DFT results

r2SCAN run on SnGeTe2 in Cm finished: volume of the unit cell = 489.8 Å³, number of formula units Z = 4, volume per atom = 30.61 Å³
r2SCAN+rVV10 run on Zn2InCrS5 in Cm finished: volume of the unit cell (Z = 16) = 2843 Å³, volume per atom = 19.74 Å³
r2SCAN run on cubic inverse perovskite Ca3GeO finished: volume of the unit cell (Z = 1) = 103.9 Å³
PBEsol run on AuMgBa in P-6m2 finished: volume of the unit cell (Z = 1) = 89.57 Å³
LDA run on Al2SiGeTe6 in Cm finished: volume of the unit cell = 567.8 Å³, number of formula units Z = 2
PET-OMAD-S (machine-learned potential) run on AuCd-type IrMo finished: volume of the unit cell = 58.10 Å³, number of formula units Z = 2
PBEsol run on Ta3VC2 in P3m1 finished: volume of the unit cell = 77.49 Å³, number of atoms in the cell = 6, volume per atom = 12.92 Å³
PBEsol run on FeTh2N3 in Immm finished: volume of the unit cell (12 atoms) = 164.6 Å³
r2SCAN+rVV10 run on HfY14CaON15 in Pmma finished: volume of the unit cell (Z = 2) = 913.3 Å³
r2SCAN run on Cd2Li2PAs in R3m finished: volume of the unit cell (hexagonal axes) = 355.3 Å³, number of formula units Z = 3
PBEsol run on Ag4SiGeTe6 in Cm finished: volume of the unit cell (24 atoms) = 717.8 Å³
PET-OMat-S (machine-learned potential) run on Ni3PtFe4 in R3m finished: volume of the unit cell (hexagonal axes, Z = 3) = 283.2 Å³
LDA run on Ni2NbSi in Fm-3m finished: volume of the unit cell (16 atoms) = 194.3 Å³, volume per atom = 12.15 Å³
r2SCAN run on ReV4Si3 in I4/mcm finished: volume of the unit cell = 421.4 Å³, number of formula units Z = 4
BLYP run on α-Zr in P63/mmc finished: volume of the unit cell = 48.41 Å³, number of atoms in the cell = 2, volume per atom = 24.21 Å³
r2SCAN+SOC run on Zn3PCl3 in Pm finished: volume of the unit cell (Z = 1) = 168.8 Å³, volume per atom = 24.11 Å³
r2SCAN run on Lu4Ag4O9 in Cm finished: volume of the unit cell (34 atoms) = 499.1 Å³, volume per atom = 14.68 Å³
PBE0 run on Hg3SrF8 in Pm-3m finished: volume of the unit cell (Z = 1) = 177.7 Å³
r2SCAN run on AlAgMg2Te4 in I-42m finished: volume of the unit cell = 516.2 Å³, number of formula units Z = 2
PBE run on V6Ho3Mg2 in Im-3m finished: volume of the unit cell (44 atoms) = 856.7 Å³
PW91 run on Ga4Cu4NiAu in P4mm finished: volume of the unit cell = 142.2 Å³, number of formula units Z = 1
PBE run on PdCo in R-3m finished: volume of the unit cell (hexagonal axes, 6 atoms) = 80.17 Å³
rev-vdW-DF2 run on Na4BrCl3 in Pm-3m finished: volume of the unit cell = 184.8 Å³, number of formula units Z = 1
AM05 run on Ag in Fm-3m finished: volume of the unit cell (4 atoms) = 66.60 Å³
AM05 run on HfZr3CN3 in Pmm2 finished: volume of the unit cell = 95.08 Å³, number of atoms in the cell = 8, volume per atom = 11.89 Å³
PET-OMat-S (machine-learned potential) run on In2CuAgPt4 in P4/mmm finished: volume of the unit cell (8 atoms) = 131.9 Å³
r2SCAN run on Sn4C in P2_1/m finished: volume of the unit cell = 2455 Å³, number of atoms in the cell = 80, volume per atom = 30.69 Å³
PBEsol run on Fe9In2GeC3 in P-3m1 finished: volume of the unit cell = 161.8 Å³, number of formula units Z = 1
r2SCAN+rVV10 run on NiAs-type MgTe in P6_3/mmc finished: volume of the unit cell = 104.0 Å³, number of atoms in the cell = 4
r2SCANh run on NaMnRuF6 in P42nm finished: volume of the unit cell (18 atoms) = 233.1 Å³, volume per atom = 12.95 Å³
MS-PBEl run on IrLaSb in I4_1md finished: volume of the unit cell = 298.7 Å³, number of formula units Z = 4
r2SCAN run on Pd4SrSi4 in I4/m finished: volume of the unit cell = 320.6 Å³, number of atoms in the cell = 18